Calculated properties

PET-OMAD-S (machine-learned potential) predicts that KHgS (C2/m, No. 12) has a unit-cell volume of 328.9 Å³ and a number of formula units Z of 4.

r²SCAN predicts that Co4PdSe8 (F-43m, No. 216) has a unit cell volume of 991.6 Å³ and a number of formula units Z of 4.

r²SCAN predicts that YCuS2 (P-42_1m, No. 113) has a unit cell volume (Z = 2) of 164.1 Å³ and a volume per atom of 20.51 Å³.

PBEsol predicts that CaGe4S5 (I4/mmm, No. 139) has a volume of the unit cell of 397.4 Å³ and a number of formula units Z of 2.

r²SCAN gives SrZnAl3 (I4mm, No. 107) a unit cell volume (10 atoms) of 210.2 Å³ and a volume per atom of 21.02 Å³.

PET-OMat-S (machine-learned potential) predicts that PbZn4Se5 (I4/mmm, No. 139) has a unit cell volume (Z = 2) of 439.4 Å³.

r2SCAN+rVV10 gives NdBN2 (P21) a unit cell volume (Z = 2) of 98.96 Å³ and a volume per atom of 12.37 Å³.

r²SCAN gives SrAu4Al8Si (P4mm) a volume of the conventional unit cell of 264.2 Å³, a number of formula units Z of 1 and a volume per atom of 18.87 Å³.

PBEsol gives Ce2HfO6 (I4/mmm, No. 139) a volume of the conventional unit cell (Z = 2) of 219.9 Å³.

PET-OMat-S (machine-learned potential) gives Ta5NbN6 (P-62m, No. 189) a unit cell volume (12 atoms) of 129.3 Å³.

r²SCAN gives Sc3OsC3 (Cmcm, No. 63) a conventional cell volume of 381.1 Å³ and a number of formula units Z of 4.

PBEsol predicts that K4ZnSb2 (R-3m) has a unit cell volume (hexagonal axes, 21 atoms) of 872.9 Å³.